First-principles data

Within DFT (r2SCAN), RuSn in P213 is found to have a unit cell volume (8 atoms) of 137.0 Å³. alpha-PbF<sub>2</sub> in Pnma, orthorhombic was studied in DFT (r2SCAN), where its unit cell volume (Z = 4) equals 191.5 Å³. WPt<sub>5</sub>Cu<sub>2</sub> in I4/mmm, tetragonal was studied in DFT (r2SCAN), where its unit cell volume (Z = 2) equals 230.2 Å³. Within DFT (r2SCAN), Zr in R-3m, rhombohedral is found to have a unit cell volume (hexagonal axes) of 212.0 Å³ and a number of atoms in the cell of 9. Mn5Co2 in C2/m was studied in DFT (r2SCAN), where its unit cell volume equals 177.9 Å³ and its number of formula units Z equals 2. Na2ZnGeO4 in Pc was studied in DFT (r2SCAN), where its unit cell volume equals 211.7 Å³, its number of formula units Z equals 2 and its volume per atom equals 13.23 Å³. Within PET-OMat-S (machine-learned potential), Ba<sub>2</sub>BiInS<sub>5</sub> in Cmc2<sub>1</sub>, orthorhombic is found to have a unit cell volume of 1019 Å³, a number of atoms in the cell of 36 and a volume per atom of 28.30 Å³. Within r²SCAN+rVV10, K2PdP2 in Cmcm is found to have a unit cell volume of 514.0 Å³ and a number of atoms in the cell of 20. Within DFT (r2SCAN), Ag<sub>3</sub>CuS<sub>2</sub> in I4<sub>1</sub>/amd, tetragonal is found to have a unit cell volume of 879.4 Å³, a number of formula units Z of 8 and a volume per atom of 18.32 Å³. Within DFT (r2SCAN), Th<sub>2</sub>ZnSb<sub>2</sub>N<sub>2</sub> in P-4m2, tetragonal is found to have a unit cell volume (Z = 1) of 164.1 Å³. Within hybrid DFT (HSE06), NbMoAl<sub>6</sub> in P4/mmm, tetragonal is found to have a unit cell volume of 122.1 Å³ and a number of atoms in the cell of 8. Li<sub>2</sub>NiMn<sub>2</sub>O<sub>6</sub> in C2/m, monoclinic was studied in DFT (r2SCAN), where its unit cell volume equals 203.9 Å³ and its number of formula units Z equals 2.